DFT results

| compound | symmetry | case | functional | lowest optical phonon at the zone centre (negative if imaginary) [cm⁻¹] |
|---|---|---|---|---|
| SrAgO<sub>2</sub> | No. 123 | - | DFT-LDA | 94.48 |
| Zr<sub>3</sub>Pt<sub>4</sub>Ge<sub>4</sub> | No. 71 | - | PET-OMat-S (machine-learned potential) | 34.14 |
| B<sub>7</sub>P<sub>2</sub>Bi<sub>3</sub>Sb<sub>2</sub> | No. 160 | P = 2.5 GPa | SevenNet-l3i5 (machine-learned potential) | 37.23 |
| Au<sub>2</sub>CuIn<sub>4</sub> | No. 166 | - | DFT (PBEsol) | 49.14 |
| zinc-blende CdSe | F-43m | -3% uniaxial strain along [110] | SevenNet-l3i5 (machine-learned potential) | 162.0 |
| gadolinium orthogallate | No. 167 | using the GdAlO<sub>3</sub> cell parameters | HSE06 hybrid DFT | -59.58 |
| HfPdGe | No. 216 | using the TiPdGe cell parameters | PET-OMat-S (machine-learned potential) | 189.2 |
| RuMoSi4C6 | P3m1 | - | PET-OMat-S (machine-learned potential) | 69.97 |
| Rb<sub>4</sub>Ta<sub>3</sub>NbO<sub>12</sub> | No. 229 | - | SevenNet-0 (machine-learned potential) | -177.4 |
| CuGa<sub>2</sub>AsS<sub>2</sub> | No. 119 | uniaxial [100] strain of +1% | HSE06 hybrid DFT | 74.18 |
| CaCu2GeS4 | I222 | - | r2SCAN meta-GGA | 64.49 |
| Sr<sub>2</sub>CN<sub>2</sub>F<sub>2</sub> | No. 164 | - | HISS | 74.23 |